* KPuVO5 [#15]: hybrid DFT (HSE06) theoretical band gap 2.57 eV
* ZrTeS2 [#11]: hybrid DFT (HSE06) theoretical band gap 0.57 eV
* Sr2NiFeO6 [#225]: hybrid DFT (HSE06) theoretical band gap 0.00 eV
* Sr2MgGa2As4 [#12]: hybrid DFT (HSE06) theoretical band gap 0.26 eV
* C6H11ClNO2Rh [#2]: hybrid DFT (HSE06) theoretical band gap 4.18 eV
* Na2CeGeTe4 [P2/m]: hybrid DFT (HSE06) theoretical band gap 0.81 eV
* Zr2NiZn [#123]: HSE12s theoretical band gap 0.00 eV
* Sn2Ge3SeTe4 [R3m], -2.4% biaxial strain in the (11-20) plane, other dimensions held: hybrid DFT (HSE06) theoretical band gap 0.25 eV
* Cu2ZnGaTe4 [#82]: hybrid DFT (HSE06) theoretical band gap 0.00 eV
* Ca35NbN12Te18 [#1]: hybrid DFT (HSE06) theoretical band gap 1.49 eV
* SmTiO3Cl [#12]: hybrid DFT (HSE06) (remark: 4f levels left out) theoretical band gap 5.03 eV
* Sr2Mg3Ga [#166]: hybrid DFT (HSE06) theoretical band gap 0.00 eV